First-principles data

crystal & space group & functional & result & observed \\
\hline
Cr$_{2}$GeN & R-3m & r2SCAN & G 74.5 GPa; Young's modulus 189 GPa; Poisson coefficient 0.27; theoretical density 6.63 g/cm3; bulk modulus 136 GPa; A^U 0.05 & - \\
Y5Mo2C7 & Cmmm & r2SCAN & G 82.4 GPa; Young's modulus 209 GPa; Poisson coefficient 0.27; theoretical density 5.85 g/cm3; bulk modulus 148 GPa; A^U 1.1 & - \\
zirconium tantalum carbide (ZrTaC) & Pmmn & r2SCAN & G 90.6 GPa; Young's modulus 232 GPa; Poisson coefficient 0.28; theoretical density 10.1 g/cm3; bulk modulus 167 GPa; A^U 0.91 & - \\
Mg2TeSe & R3m & r2SCAN & G 15 GPa; Young's modulus 41 GPa & - \\
O$_{6}$TeZn$_{3}$ & C2/c & r2SCAN & G 52.5 GPa; Young's modulus 141 GPa; Poisson coefficient 0.35; theoretical density 6.07 g/cm3; bulk modulus 152 GPa; A^U 0.95 & - \\
Al$_{3}$NiO$_{12}$TiY$_{3}$ & Ia-3 & r2SCAN & G 93 GPa; Young's modulus 237 GPa & - \\
zirconium telluride (ZrTe$_{5}$) & Cmcm & r2SCAN+rVV10 & G 12.2 GPa; Young's modulus 31.5 GPa; Poisson coefficient 0.29; theoretical density 5.95 g/cm3; bulk modulus 21.3 GPa; A^U 12 & Young's modulus 110 GPa (orthorhombic, single crystal, 298 K, approximate value, flexural, vibrating reed), density 6.102 g/cm³ (X-ray lattice constants) \\
manganese nickel arsenide (MnNiAs$_{2}$) & Pmn2$_{1}$ & r2SCAN & G 43.6 GPa; Young's modulus 112 GPa; Poisson coefficient 0.28; theoretical density 7.07 g/cm3 & - \\
UMg$_{3}$Ir$_{4}$ intermetallic & P4/mmm & r2SCAN & G 51 GPa; Young's modulus 139 GPa & - \\
In$_{3}$SbTe$_{3}$ & I4$_{1}$32 & r2SCAN+rVV10 & G 16 GPa; Young's modulus 43 GPa & - \\
SrCrCoP2 & I-4m2, No. 119 & r2SCAN & G 44.7 GPa; Young's modulus 110 GPa; Poisson coefficient 0.23; theoretical density 4.90 g/cm3; bulk modulus 67.2 GPa; A^U 0.86 & - \\
CaMg$_{3}$Ga$_{2}$ intermetallic & Immm & r2SCAN & G 32.9 GPa; Young's modulus 79.5 GPa; Poisson coefficient 0.21; theoretical density 3.11 g/cm3; bulk modulus 45.1 GPa; A^U 0.24 & - \\
rubidium vanadium selenide (RbVSe$_{2}$) & Fddd & r2SCAN+rVV10 & G 8.7 GPa; Young's modulus 22.6 GPa; Poisson coefficient 0.30; theoretical density 4.03 g/cm3; bulk modulus 17.7 GPa; A^U 1.5 & - \\
uranium ruthenium antimonide (URuSb$_{2}$) & P4/nmm & r2SCAN & G 57 GPa; Young's modulus 139 GPa & - \\
Ti6GaC4 & Cmcm & r2SCAN & G 142 GPa; Young's modulus 344 GPa; Poisson coefficient 0.21; theoretical density 5.11 g/cm3; bulk modulus 197 GPa; A^U 0.13 & - \\
zinc beryllium sulfide (ZnBe$_{2}$S$_{3}$) & Cc & r2SCAN+rVV10 & G 55 GPa; Young's modulus 139 GPa & - \\
Y2AgGa & Fm-3m & r2SCAN & G 35.9 GPa; Young's modulus 92.6 GPa; Poisson coefficient 0.29; theoretical density 6.29 g/cm3; bulk modulus 72.6 GPa; A^U 0.07 & - \\
HfP2O6F2 & P-3m1 & r2SCAN+rVV10 & G 33.9 GPa; Young's modulus 78.7 GPa; Poisson coefficient 0.16; theoretical density 4.26 g/cm3; bulk modulus 17.2 GPa; A^U 7.3 & - \\
ordered Ba$_{1.5}$Ca$_{0.5}$Si & Ibam & r2SCAN & G 13.3 GPa; Young's modulus 33.2 GPa; Poisson coefficient 0.25; theoretical density 3.75 g/cm3; bulk modulus 20.3 GPa; A^U 0.80 & - \\
K2Sc2ZrS6 & C2/m & r2SCAN+rVV10 & G 28.7 GPa; Young's modulus 71.1 GPa; Poisson coefficient 0.24; theoretical density 2.79 g/cm3; bulk modulus 43.9 GPa; A^U 0.87 & - \\
Au$_{13}$CdInMgNi$_{2}$ & P3 & r2SCAN & G 26 GPa; Young's modulus 72 GPa & - \\
InSnBi & R3m & r2SCAN+rVV10 & G 14.6 GPa; Young's modulus 38.2 GPa; Poisson coefficient 0.31; theoretical density 7.95 g/cm3; bulk modulus 33.0 GPa; A^U 0.62 & - \\
chalcopyrite AgGaTe$_{2}$ & - & r2SCAN & G 18 GPa; Young's modulus 47 GPa & - \\
tantalum nitride (Ta$_{3}$N$_{4}$) & I-4m2 & r2SCAN+rVV10 & G 181 GPa; Young's modulus 458 GPa & - \\